F-43m TiPtSn(110) on F-43m SiGe(110)
functional: r²SCAN+rVV10 with HSE06 band edges
valence offset (film less substrate): -0.41 eV
conduction offset (film less substrate): -0.21 eV

LuVO₄(100)/SnO₂(110) junction
functional: r²SCAN+rVV10 with HSE06 band edges
valence offset (film less substrate): -0.202 eV
conduction offset (film less substrate): 1.37 eV

ε-GaSe(0001)/LaVO₄(001) junction
functional: r²SCAN+rVV10 with HSE06 band edges
valence offset (film less substrate): 3.01 eV
conduction offset (film less substrate): -0.330 eV

F-43m SiGe(110) on F-43m GaAs(110)
functional: r²SCAN+rVV10 with dielectric-dependent hybrid r²SCAN band edges
remark: not checked against measurements
valence offset (film less substrate): 0.29 eV
conduction offset (film less substrate): -0.04 eV

CoAl₂O₄(110)/GaAs(110) junction
functional: r²SCAN+rVV10 with HSE06 band edges
valence offset (film less substrate): -2.22 eV
conduction offset (film less substrate): 1.56 eV

SrBr₂(001)/LaOCl(001) junction
functional: r²SCAN+rVV10 with HSE06 band edges
valence offset (film less substrate): 0.81 eV
conduction offset (film less substrate): 0.71 eV

ZnGa₂O₄(110)/ZnSe(110) junction
functional: r²SCAN+rVV10 with HSE06 band edges
valence offset (film less substrate): -2.51 eV
conduction offset (film less substrate): -0.44 eV

P-43m Cu3TaTe4(100) on Fm-3m PbSe(100)
functional: r²SCAN+rVV10 with HSE06 band edges
valence offset (film less substrate): -0.546 eV
conduction offset (film less substrate): 0.776 eV

P-3m1 Pr2O2Se(01-11) on Fd-3m Ge(100), fit 2
functional: r²SCAN+rVV10 with HSE06 band edges
remark: 4f levels left out
valence offset (film less substrate): -2.21 eV
conduction offset (film less substrate): 0.121 eV

SnS₂(0001)/TiO₂(101) [I4₁/amd] junction
functional: r²SCAN+rVV10 with HSE06 band edges
valence offset (film less substrate): 1.17 eV
conduction offset (film less substrate): -0.139 eV

SrAu₂O₄(112)/MgF₂(110) junction
functional: r²SCAN+rVV10 with HSE06 band edges
valence offset (film less substrate): 3.37 eV
conduction offset (film less substrate): -3.13 eV

CuCl(110)/SiGe(110) junction
functional: r²SCAN+rVV10 with HSE06 band edges
remark: this method missed its lab check
valence offset (film less substrate): -2.21 eV

AlP(110)/Ho₂O₂Se(011̄1) junction
functional: r²SCAN+rVV10 with HSE06 band edges
remark: 4f levels left out
valence offset (film less substrate): 0.549 eV
conduction offset (film less substrate): -0.149 eV

NaHF₂(112̄0)/InN(101̄0) junction
functional: r²SCAN+rVV10 with HSE06 band edges
valence offset (film less substrate): -5.06 eV
conduction offset (film less substrate): 3.67 eV

Pna21 MgGeN2(010) on P-62m CaP(10-10)
functional: r²SCAN+rVV10 with HSE06 band edges
valence offset (film less substrate): -1.75 eV
conduction offset (film less substrate): 1.39 eV

P4/nmm BiOCl(001) on F-43m GaP(100)
functional: r²SCAN+rVV10 with HSE06 band edges
valence offset (film less substrate): -3.18 eV
conduction offset (film less substrate): -2.03 eV

SrO(100)/BaO(100) junction
functional: r²SCAN+rVV10 with HSE06 band edges
valence offset (film less substrate): -0.16 eV
conduction offset (film less substrate): 1.39 eV

Ca₃SnO(110)/AlInAs₂(112) [zincblende (110)] junction
functional: r²SCAN+rVV10 with HSE06 band edges
valence offset (film less substrate): 1.20 eV
conduction offset (film less substrate): 0.04 eV

BeAl₂O₄(101)/Ta₃N₅(110) junction
functional: r²SCAN+rVV10 with HSE06 band edges
valence offset (film less substrate): -1.71 eV
conduction offset (film less substrate): 4.46 eV

CuAlTe₂(001)/InGaAs₂(001) [zincblende (100)] junction, coincidence cell 4
functional: r²SCAN+rVV10
remark: not checked against measurements
valence offset (film less substrate): 0.46 eV
conduction offset (film less substrate): 1.78 eV

In₄Sn₃O₁₂(001)/LaBr₃(101̄0) junction
functional: r²SCAN+rVV10 with HSE06 band edges
valence offset (film less substrate): -1.40 eV
conduction offset (film less substrate): -3.03 eV

P42/mnm ZnF2(110) on I41/amd ZrSiO4(100)
functional: r²SCAN+rVV10 with HSE06 band edges
valence offset (film less substrate): -0.438 eV
conduction offset (film less substrate): -0.774 eV

MnO₂(110)/AgGaSe₂(101) junction
functional: r²SCAN+rVV10 with HSE06 band edges
valence offset (film less substrate): -1.22 eV
conduction offset (film less substrate): -0.834 eV

NaMgF₃(001)/CaF₂(110) junction
functional: r²SCAN+rVV10 with HSE06 band edges
valence offset (film less substrate): -1.24 eV
conduction offset (film less substrate): -1.13 eV